r²SCAN+rVV10 run on Ag₃TeS₃Br (space group No. 160) finished: volume of the conventional unit cell (hexagonal axes) = 602.4 Å³, number of formula units Z = 3
r²SCAN+rVV10 run on BaSn2O3 (space group C2/m) finished: volume of the conventional unit cell (Z = 4) = 469.9 Å³